Computed values

cesium cadmium telluride Cs2Cd3Te4 (Ibam) | revPBE+D3 | volume of the unit cell: 1355 Å³ | number of atoms in the cell: 36
Cd2MgZnSe4 (P2221) | PBEsol | unit-cell volume: 417.9 Å³ | number of formula units Z: 2 | volume per atom: 26.12 Å³